{"compound": "N1 V2", "space_group": "P-3m1", "method": "LDA", "unit cell volume [Å³]": 30.33, "number of atoms in the cell": 3}